With r²SCAN, harmonic, we obtain for rock-salt SnAs in Fm-3m an upper bound over lower bound of the lowest forbidden phonon frequency range (DFT-r2SCAN, 1 if there is none) of 1, an E_ZPE (r2SCAN) of 20.4 meV per atom and an entropy of lattice vibrations at 298 K at the r2SCAN level of 84.8 J/(mol K).
With r²SCAN+rVV10, we obtain for monoclinic K2 Np1 S6 Sc2 in No. 12 a heat capacity Cv at 50 K of 62 J/(mol K), a heat capacity Cv at 100 K of 152 J/(mol K), a heat capacity Cv at 200 K of 230 J/(mol K), a heat capacity Cv at 298 K of 253 J/(mol K), a heat capacity Cv at 600 K of 268 J/(mol K) and a heat capacity Cv at 1000 K of 273 J/(mol K).
Calculations on monoclinic Ga2 Ge1 Rh2 in No. 12 with PBEsol+DMFT yield a Sommerfeld constant of 6.220 mJ/(mol K²).
With r²SCAN+rVV10, we obtain for tetragonal Ba5 O1 Se4 in No. 79 a heat capacity Cv at 50 K of 130 J/(mol K), a heat capacity Cv at 100 K of 202 J/(mol K), a heat capacity Cv at 200 K of 235 J/(mol K), a heat capacity Cv at 298 K of 243 J/(mol K), a heat capacity Cv at 600 K of 248 J/(mol K) and a heat capacity Cv at 1000 K of 249 J/(mol K).
With DFT-r2SCAN, we obtain for tetragonal Cu1 Sc5 Se4 in No. 87 a distance to the convex hull of 28 meV per atom, a cohesive energy Ec of 4.91 eV atom⁻¹, an electronic density of states at the Fermi level N(EF) of 0.30 per eV per atom, a bare Sommerfeld coefficient of 7.1 mJ/(mol K²) and a ρ_calc of 4.98 g/cc.
With DFT-r2SCAN, we obtain for cubic Ga1 Mn1 Pt1 Ti1 in No. 216 a distance to the convex hull of 120 meV per atom, a cohesive energy Ec of 4.69 eV atom⁻¹, an electronic density of states at the Fermi level N(EF) of 0.69 per eV per atom, a bare Sommerfeld coefficient of 6.52 mJ/(mol K²), a ρ_calc of 10.38 g/cc and an energy of formation including the spin-orbit interaction of -0.579 eV atom⁻¹.
With DFT-r2SCAN, we obtain for tetragonal Mn5 Mo1 Ti4 in No. 123 a cohesive energy Ec of 4.12 eV atom⁻¹, an electronic density of states at the Fermi level N(EF) of 0.58 per eV per atom, a bare Sommerfeld coefficient of 13.7 mJ/(mol K²) and a ρ_calc of 6.99 g/cc.
Calculations on LaPtAuGa2 in P4/nmm with DFT-r2SCAN yield a distance to the convex hull of 39 meV per atom, a cohesive energy Ec of 4.64 eV atom⁻¹, an electronic density of states at the Fermi level N(EF) of 0.49 per eV per atom, a bare Sommerfeld coefficient of 5.80 mJ/(mol K²), a ρ_calc of 11.03 g/cc and an energy of formation including the spin-orbit interaction of -0.904 eV atom⁻¹.
With DFT-r2SCAN, we obtain for orthorhombic Si6 V2 W1 in No. 21 a distance to the convex hull of 11 meV per atom, a cohesive energy Ec of 5.44 eV atom⁻¹, an electronic density of states at the Fermi level N(EF) of 0.37 per eV per atom, a bare Sommerfeld coefficient of 7.83 mJ/(mol K²), a ρ_calc of 6.54 g/cc and an energy of formation including the spin-orbit interaction of -0.395 eV atom⁻¹.
Calculations on tetragonal Ni5 Si1 Sn1 in No. 123 with DFT-r2SCAN yield a distance to the convex hull of 54 meV per atom, a cohesive energy Ec of 4.73 eV atom⁻¹, an electronic density of states at the Fermi level N(EF) of 0.18 per eV per atom, a bare Sommerfeld coefficient of 2.94 mJ/(mol K²), a ρ_calc of 8.46 g/cc and an energy of formation including the spin-orbit interaction of -0.271 eV atom⁻¹.
Calculations on monoclinic C2 Mn1 S4 Ta4 in No. 10 with DFT-r2SCAN yield a distance to the convex hull of 23 meV per atom, a cohesive energy Ec of 6.67 eV atom⁻¹, an electronic density of states at the Fermi level N(EF) of 0.26 per eV per atom, a bare Sommerfeld coefficient of 6.7 mJ/(mol K²), a ρ_calc of 9.15 g/cc and an energy of formation including the spin-orbit interaction of -1.019 eV atom⁻¹.
Calculations on Ca3ScSe4 in Cmmm with DFT-r2SCAN yield a distance to the convex hull of 49 meV per atom, a cohesive energy Ec of 4.70 eV atom⁻¹, an electronic density of states at the Fermi level N(EF) of 0.31 per eV per atom, a bare Sommerfeld coefficient of 5.84 mJ/(mol K²) and a ρ_calc of 4.10 g/cc.
Calculations on Ta2CoRu5 in I4/mmm (at 1.5 GPa) with PBEsol+DMFT yield a Sommerfeld constant of 27.104 mJ/(mol K²).
With DFT-r2SCAN, we obtain for orthorhombic Cu1 Fe1 Sn4 Sr2 in No. 38 a distance to the convex hull of 96 meV per atom, a cohesive energy Ec of 3.51 eV atom⁻¹, an electronic density of states at the Fermi level N(EF) of 0.41 per eV per atom, a bare Sommerfeld coefficient of 7.84 mJ/(mol K²), a ρ_calc of 6.18 g/cc and an energy of formation including the spin-orbit interaction of -0.364 eV atom⁻¹.
With DFT-r2SCAN, we obtain for Mn2NiGa martensite in No. 119 a distance to the convex hull of 26 meV per atom, a cohesive energy Ec of 3.75 eV atom⁻¹, an electronic density of states at the Fermi level N(EF) of 0.64 per eV per atom, a bare Sommerfeld coefficient of 6.04 mJ/(mol K²) and a ρ_calc of 7.72 g/cc.
Calculations on triclinic Ag5 Au5 Mg1 in No. 2 with DFT-r2SCAN yield a distance to the convex hull of 99 meV per atom, a cohesive energy Ec of 3.10 eV atom⁻¹, an electronic density of states at the Fermi level N(EF) of 0.24 per eV per atom, a bare Sommerfeld coefficient of 6.4 mJ/(mol K²), a ρ_calc of 12.83 g/cc and an energy of formation including the spin-orbit interaction of -0.090 eV atom⁻¹.
Calculations on tetragonal O9 P2 V1 Zn2 in No. 108 with r²SCAN+U yield a vibrational entropy S_vib at T = 50 K of 25 J/(mol K), a vibrational entropy S_vib at T = 100 K of 76 J/(mol K), a vibrational entropy S_vib at T = 200 K of 176 J/(mol K), a vibrational entropy S_vib at T = 298 K of 262 J/(mol K), a vibrational entropy S_vib at T = 600 K of 452 J/(mol K) and a vibrational entropy S_vib at T = 1000 K of 615 J/(mol K).
Calculations on orthorhombic Hf1 Ir1 Zn1 in No. 63 with DFT-r2SCAN yield a distance to the convex hull of 0.0 meV per atom, a cohesive energy Ec of 5.81 eV atom⁻¹, an electronic density of states at the Fermi level N(EF) of 0.34 per eV per atom, a bare Sommerfeld coefficient of 2.37 mJ/(mol K²), a ρ_calc of 14.43 g/cc and an energy of formation including the spin-orbit interaction of -0.825 eV atom⁻¹.
Calculations on orthorhombic Cu1 O3 Sr2 in No. 71 with PBEsol+DMFT yield a Sommerfeld constant of 2.754 mJ/(mol K²).
Calculations on LiNbO3-type MgTiO3 with DFT-PBEsol yield a lowest zone-center optical phonon frequency (negative if imaginary) of 241.9 cm⁻¹, a mean clamped-ion dielectric constant of 5.157, an average linear CTE at 300 K of 7.539 ppm/K, a Grüneisen parameter at 300 K of 1.283, a CP(T = 300 K) of 93.30 J/(mol K) and an entropy at 298.15 K of 75.15 J/(mol K). Experimentally, MgTiO3 (R-3) has a linear thermal expansion coefficient of 9.2 10⁻⁶/K (313 to 673 K, commercial dielectric ceramic grade) and a heat capacity of 91.88 J/(mol K) (298 K). Experimentally, MgTiO3 (geikielite, rhombohedral, R-3) has a standard entropy of 17.82 cal/(mol K) (298 K).
Calculations on monoclinic B3 Co4 in No. 15 with DFT-r2SCAN yield a distance to the convex hull of 76 meV per atom, a cohesive energy Ec of 5.52 eV atom⁻¹, an electronic density of states at the Fermi level N(EF) of 0.23 per eV per atom, a bare Sommerfeld coefficient of 3.78 mJ/(mol K²) and a ρ_calc of 7.72 g/cc.
Calculations on B2 RhIn with DFT-PBEsol yield an average linear CTE at 300 K of 11.28 ppm/K, a Grüneisen parameter at 300 K of 2.381, a CP(T = 300 K) of 49.82 J/(mol K) and an entropy at 298.15 K of 74.46 J/(mol K).
Calculations on trigonal Ag1 Pd1 Pt1 in No. 156 with DFT-r2SCAN yield a distance to the convex hull of 28 meV per atom, a cohesive energy Ec of 4.26 eV atom⁻¹, an electronic density of states at the Fermi level N(EF) of 1.02 per eV per atom, a bare Sommerfeld coefficient of 7.23 mJ/(mol K²), a ρ_calc of 14.47 g/cc and an energy of formation including the spin-orbit interaction of -0.041 eV atom⁻¹.
With DFT-r2SCAN, we obtain for monoclinic Ga1 In3 La3 in No. 12 a distance to the convex hull of 45 meV per atom, a cohesive energy Ec of 3.78 eV atom⁻¹, an electronic density of states at the Fermi level N(EF) of 0.69 per eV per atom, a bare Sommerfeld coefficient of 11.41 mJ/(mol K²) and a ρ_calc of 6.62 g/cc.
Calculations on orthorhombic Au1 Si1 Y2 in No. 38 with DFT-r2SCAN yield a distance to the convex hull of 13 meV per atom, a cohesive energy Ec of 5.00 eV atom⁻¹, an electronic density of states at the Fermi level N(EF) of 0.33 per eV per atom, a bare Sommerfeld coefficient of 3.12 mJ/(mol K²), a ρ_calc of 7.15 g/cc and an energy of formation including the spin-orbit interaction of -0.938 eV atom⁻¹.
With DFT-r2SCAN, we obtain for tetragonal Ag1 Pt3 Sn4 Y2 in No. 115 a distance to the convex hull of 115 meV per atom, a cohesive energy Ec of 4.85 eV atom⁻¹, an electronic density of states at the Fermi level N(EF) of 0.37 per eV per atom, a bare Sommerfeld coefficient of 8.8 mJ/(mol K²), a ρ_calc of 10.17 g/cc and an energy of formation including the spin-orbit interaction of -0.709 eV atom⁻¹.
Calculations on orthorhombic Ca2 Si1 Zn1 in No. 38 with DFT-r2SCAN yield a distance to the convex hull of 51 meV per atom, a cohesive energy Ec of 3.01 eV atom⁻¹, an electronic density of states at the Fermi level N(EF) of 0.40 per eV per atom, a bare Sommerfeld coefficient of 3.76 mJ/(mol K²) and a ρ_calc of 2.86 g/cc.
With Eliashberg theory (on r²SCAN's linear response, with PBEsol's spin-orbit correction), we obtain for tetragonal B1 W2 in No. 87 (spin-orbit: if heavy) a superconducting transition temperature from isotropic Eliashberg theory of 4.8 K, an anisotropic Migdal–Eliashberg critical temperature Tc (r²SCAN, SOC-corrected where applicable) of 5.2 K, an electron-phonon coupling strength of 0.66, an Allen-Dynes logarithmic average frequency ωln (r2SCAN, any SOC correction included) of 20.3 meV, a Sommerfeld coefficient γ (r2SCAN, SOC-corrected where applicable) of 5.85 mJ/(mol K²) and a defect-free London length λL calculated with r2SCAN, including the spin-orbit correction if any of 52 nm. When B1 W2 (I4/mcm) is measured, the superconducting temperature is 3.1 K. When B1 W2 (I4/mcm) is measured, the Sommerfeld coefficient is 5.19 mJ/(mol K²).
With r²SCAN, quasi-harmonic to first order, at constant pressure, with the electrons' part, if any, we obtain for cubic Ga1 Ni1 Sn1 in No. 216 a CP (r²SCAN, T = 300 K) of 74.1 J/(mol K).
With DFT-r2SCAN, we obtain for α-KAlH4 a heat capacity Cv at 50 K of 27.0 J/(mol K), a heat capacity Cv at 100 K of 48.0 J/(mol K), a heat capacity Cv at 200 K of 69.0 J/(mol K), a heat capacity Cv at 298 K of 84.0 J/(mol K), a heat capacity Cv at 600 K of 113.4 J/(mol K) and a heat capacity Cv at 1000 K of 131.4 J/(mol K).
Calculations on monoclinic Bi1 Se4 Y5 in No. 12 with r²SCAN+rVV10 yield a distance to the convex hull of 22 meV per atom, a cohesive energy Ec of 5.35 eV atom⁻¹, an electronic density of states at the Fermi level N(EF) of 0.48 per eV per atom, a bare Sommerfeld coefficient of 11.3 mJ/(mol K²), a ρ_calc of 6.42 g/cc and an energy of formation including the spin-orbit interaction of -1.834 eV atom⁻¹.
Calculations on PdSn4 with DFT-r2SCAN yield a ΔV/V on formation from the elements of -3.63 %, an enthalpy of formation of -121.0 kJ/mol, a signed distance to the convex hull of competing phases (negative if stable) of 0.305 kJ/mol, a Young's modulus E of 69.3 GPa, a K of 65 GPa and a modulus of rigidity (G) of 26 GPa.